First-principles data

| formula | space group | theory | lowest optical phonon frequency at Γ (imaginary shown as negative) [cm-1] |
|---|---|---|---|
| Sr2ZnAl7 | P-4m2 | SevenNet-0 (machine-learned potential) | 27.49 |